First-principles data

calcium tin iodide (Ca2SnI6) [C2/m] / hybrid DFT (HSE06) / theoretical band gap 3.1 eV
palladium bismuth sulfide (Pd3Bi2S2) [C2/m] / DFT (r2SCAN) / theoretical band gap 0.0 eV
copper magnesium cadmium iodide (Cu2Mg5Cd3I18) [P321] / hybrid DFT (HSE06) / theoretical band gap 3.3 eV
barium lanthanum ruthenium oxide (Ba2LaRuO6) [P-1], +0.5% (100) biaxial strain / DFT (r2SCAN) (remark: not the ground state) / theoretical band gap 1.0 eV
Co3GeSi5 [Imm2] / DFT (r2SCAN) / theoretical band gap 0.0 eV
Lu-Mn-Al compound LuMnAl [Imma] / BEEF-vdW / theoretical band gap 0.0 eV
Pd3TaTeSe7 [Pm], -1.2% uniaxial strain parallel to [001] / mBEEF / theoretical band gap 0.0 eV
Sr-La-Mg compound SrLa3Mg4 [I4/mmm] / hybrid DFT (HSE06) / theoretical band gap 0.0 eV
Pt3Sn [P63/mmc], (0001) surface, 6.9 Å film / hybrid DFT (HSE06) / theoretical band gap 0.0 eV
thallium strontium manganese oxide (TlSr2MnO5) [P4/mmm] / hybrid DFT (HSE06) / theoretical band gap 2.1 eV
Sc2Sb2Se3Te3 [Cm], 2D sheet, 2 layers thick / HSEsol+SOC (remark: doubtful: the gap is so narrow that the bands may be crossed or inverted) / theoretical band gap 0.0 eV
LiNbO3-type LiTaO3, +0.8% (10-10) biaxial strain / evGW0@r²SCAN / theoretical band gap 5.9 eV [expt.: unstrained LiTaO3 (R3c): band gap 4.7 eV]
PtGaGe [F-43m] / rSCAN / theoretical band gap 0.0 eV
beryllium mercury cadmium selenide (BeHgCdSe3) [Imm2] / hybrid DFT (HSE06) / theoretical band gap 1.3 eV
Mg-Y-Cu-Ni compound Mg3Y6Cu2Ni [Cmmm], +0.5% (010) biaxial strain / DFT (PBEsol) / theoretical band gap 0.0 eV
SiC [P3m1], +2% (11-20) biaxial strain / GW (G0W0 from r²SCAN) / theoretical band gap 2.6 eV [expt.: unstrained SiC (6H, P63mc): band gap 3.03 eV (0 K, indirect)]
Cu-Al compound Cu7Al [Fm-3m] / hybrid DFT (HSE06) / theoretical band gap 0.0 eV
Mn-Sn-Ni compound Mn2SnNi9 [P-3m1] / DFT (PBEsol) / theoretical band gap 0.0 eV
lutetium selenide (LuSe5) [Cmcm], under 3 GPa / rev-vdW-DF2 / theoretical band gap 0.0 eV
C22H26Cl2N6Pd [P-1] / hybrid DFT (HSE06) / theoretical band gap 4.1 eV
Cu2P3O9 [C2/m] / r²SCAN+U / theoretical band gap 0.0 eV
CeEuV2O8 [I-4m2] / hybrid DFT (HSE06) / theoretical band gap 0.2 eV
(001)-oriented alpha-AgVO3 surface [C2/c], 10.6 Å thick layer / r²SCAN+D3(BJ) / theoretical band gap 2.2 eV
potassium indium iodide (KIn2I3) [I4/mmm] / hybrid DFT (HSE06) / theoretical band gap 2.1 eV